r2SCAN shifted to the HSE06 gap predicts that Na2P2S6 in P2_1/m has an index of refraction for b-polarized light (589 nm) of 2.03, a RI at 589 nm (vibration direction 34° from a) of 2.21 and a n at 589 nm along the indicatrix axis 33° from the crystallographic c axis of 2.28. r2SCAN meta-GGA gives Y3Mg3Pd2Pt in P-62m (remark: metallic, and in good metals electrons carry most of the heat) a Pugh's ductility index (B/G) of 3.55, a longitudinal sound velocity v_L of 4.15 km/s, a sound velocity v_T (shear mode) of 1.88 km/s, an average speed of sound of 2.12 km/s, a Debye temperature of 227 K and a lower limit of lattice thermal conductivity of 0.57 W/m-K. r2SCAN meta-GGA predicts that Pd3PtZn4 in Pmmm has a 4d orbital population per Pd atom (occupied states) of 9.6, a band center ε_4d − E_F of occupied Pd states of -3.34 eV, a 5d orbital population per Pt atom (occupied states) of 9.3, a band center ε_5d − E_F of occupied Pt states of -3.62 eV, a 3d orbital population per Zn atom (occupied states) of 10 and a band center ε_3d − E_F of occupied Zn states of -7.54 eV. r2SCAN+rVV10 predicts that Ba3Pt2Bi4 in C2/m has a K_0 of 46 GPa. AM05 gives Ti2Nb2VFe in C2/m an average DOS within approximately ±0.4 eV of the Fermi level of 0.989 states/eV per atom. r2SCAN meta-GGA gives Y5S7 in C2/m a λ_ep of 0.25, a relative contribution of the three lowest phonon branches to λ of 8 %, a T_c of 0.00 K, an anisotropic T_c of 0.00 K, an electronic heat capacity coefficient renormalised by electron-phonon coupling of 4.2 mJ/(K² mol of formula units) and a N(E_F) for both spins of 0.12 per eV per atom. r2SCAN meta-GGA gives Ti2NiAu in P4mm (ε_biax = +2.4% in the (100) plane, all other strains zero) a lowest optical-branch frequency at the BZ center (negative for an imaginary mode) of 109.1 cm-1. r2SCAN+U predicts that SrVO3 in I4/mcm has a ΔE_f of -2.95 eV per atom. r2SCAN+U + spin-orbit coupling gives MgNiO3 in R-3 a Seebeck coefficient S (undoped, DOS scattering, 900 K) of 119 μV K⁻¹. DFT (PBEsol) predicts that La2Ag3Ga in Cm has a mean atomic volume of 22.9 Å3/atom. r2SCAN+rVV10 gives a-La0.73Hf0.27O1.492N0.095 (remark: a learned potential made the glass; this method failed its lab check; its conductivities tend to be low) a vibrational thermal conductivity at 600 K in the Allen–Feldman model of 0.824 W/m-K. HSE06 hybrid DFT predicts that the (100) surface of SrGa2O4 (strontium gallate) in P2_1/c (half a layer of O termination above half a layer of Sr, half a layer of O and O, from the bulk band edges) has a VBM depth below vacuum of 6.75 eV. r2SCAN+U+rVV10 predicts that CsMgTiBr6 in C2 has a d_NN(Ti–Br) of 2.59 Å, a d_NN(Mg–Br) of 2.64 Å and a d_NN(Cs–Br) of 3.56 Å. r2SCAN meta-GGA predicts that ScNi2 in Fd-3m has a lowest optical-branch frequency at the BZ center (negative for an imaginary mode) of 121.7 cm-1. r2SCAN with HSE06 band edges gives a substitutional Co impurity at the Mg site in Mg5ZnO6 in C2/m (2a (0, 0, 0), allowed μ_i giving the lowest defect ΔH_f) (remark: further charges may be stable) a formation energy for E_F in the middle of the band gap of 0.43 eV. r2SCAN+rVV10 predicts that the ZnIn2Se4(100) (I-4)/BeTe(110) (F-43m) interface has a work of separation of 0.425 J/m^2, a minimum atom–atom distance between film and substrate of 2.18 Å and a potential step due to the interface dipole of 0.0514 eV. r2SCAN meta-GGA predicts that the 121Sb Mössbauer spectrum of NiAs-type CrSb in P63/mmc has an antimony isomer shift referenced to InSb of 0.84 mm/s, a quadrupole coupling eQV_zz at the Sb site of -3.12 mm/s, an electric field gradient (EFG) V_zz at antimony nuclei of 7.11 ×10²¹ V/m² and an antimony electric field gradient (EFG) asymmetry parameter of 0.01. HSE06 hybrid DFT predicts that a-Al0.58Si0.37La0.05O0.843N0.562 (remark: a learned potential made the glass) has a calculated electronic gap counting tail states of 4.157 eV. r2SCAN meta-GGA gives LiMnO2 (lithium manganese dioxide) in Fddd a cell length a of 7.940 Å, a b-axis length of 7.982 Å and a lattice parameter c of 9.249 Å. r2SCAN meta-GGA predicts that LaAu3Si2 in C2/m has a second-largest principal plasma energy ħω_p as a fraction of the largest of 0.80, a flat-surface solar absorptance of 43 %, a daylight transmittance at a film thickness of 10 nm of 25 %, a plasmonic quality factor −ε_1/ε_2 at 633 nm of 0.00, a reflectivity at 633 nm of 53 % and a ΔR between polarizations at 633 nm of 10 points. r2SCAN meta-GGA predicts that the (01-15) YbAgO2 surface in R-3m (half a layer of Ag termination above O) has a magnetic moment within the atomic spheres of the uppermost Yb atoms of 0.87 μ_B. HSE06 hybrid DFT predicts that Li2FeO3 in C2/m has a calculated E_g of 2.26 eV. r2SCAN meta-GGA gives Y2ScCuAl3Ge2 in Amm2 an average interband ε₂ between 800 and 2500 nm of 24. r2SCAN meta-GGA predicts that Sr2In2O5 in C2/m has an In quadrupolar coupling constant C_Q (absolute value) of 136 MHz and a highest NQR transition frequency for In of 22.7 MHz.